Computed values

According to r2SCAN, the Ti-Rh-Al compound Ti5Rh6Al [Immm] has a ρλ figure of merit along the worst transport axis of 36.5 ×10⁻¹⁶ Ω m².
At the r2SCAN level, LaNiCuZn2 [Imm2] shows a ρλ figure of merit along the worst transport axis of 24.0 ×10⁻¹⁶ Ω m².
At the r²SCAN+rVV10 level, SrAgBi2 [P4/nmm] shows a ρλ figure of merit along the worst transport axis of 29.0 ×10⁻¹⁶ Ω m².
At the r2SCAN level, CeAg2UO2Se2 [P4mm] shows a ρλ figure of merit along the worst transport axis of 217 ×10⁻¹⁶ Ω m² and a transport spin polarization of 40 %.
According to r²SCAN+rVV10, Ag3Bi3InSe8 [R-3m] has a ρλ figure of merit along the worst transport axis of 38.7 ×10⁻¹⁶ Ω m².
According to r2SCAN, the rhodium iron silicide Rh2FeSi [I4/mmm] has a ρλ figure of merit along the worst transport axis of 20.0 ×10⁻¹⁶ Ω m² and a transport spin polarization of 62 %.
According to r2SCAN, the Sc-Pd-Cu-Al compound Sc4PdCu2Al [R-3m] has a ρλ figure of merit along the worst transport axis of 17.7 ×10⁻¹⁶ Ω m².
According to r2SCAN, the scandium bismuth antimonide Sc5Bi2Sb2 [Cmce] has a ρλ figure of merit along the worst transport axis of 63.6 ×10⁻¹⁶ Ω m² and a transport spin polarization of 45 %.
At the r2SCAN level, the Sc-Mg-Zr compound Sc9MgZr2 [P4/mmm] shows a ρλ figure of merit along the worst transport axis of 32.7 ×10⁻¹⁶ Ω m² and a transport spin polarization of -2 %.
At the r2SCAN level, CuGa2 [I4/mcm] shows a ρλ figure of merit along the worst transport axis of 7.77 ×10⁻¹⁶ Ω m².
According to r2SCAN, the yttrium rhodium phosphide Y2Rh7P4 [Pmn2_1] has a ρλ figure of merit along the worst transport axis of 87.8 ×10⁻¹⁶ Ω m².
According to r2SCAN, Hf4NiCuAs2 [Pm] has a ρλ figure of merit along the worst transport axis of 45.9 ×10⁻¹⁶ Ω m² and a transport spin polarization of 13 %.
According to r2SCAN, the hafnium tantalum nitride Hf3TaN2 [Cmcm] has a ρλ figure of merit along the worst transport axis of 26.3 ×10⁻¹⁶ Ω m².
According to r2SCAN, the Nb-V-Mn compound Nb5VMn4 [P4/mmm] has a ρλ figure of merit along the worst transport axis of 23.5 ×10⁻¹⁶ Ω m².
According to r2SCAN, the tantalum aluminum boride TaAlB4 [Immm] has a ρλ figure of merit along the worst transport axis of 17.2 ×10⁻¹⁶ Ω m².
According to r2SCAN, YRhAs [Pnma] has a ρλ figure of merit along the worst transport axis of 40.0 ×10⁻¹⁶ Ω m².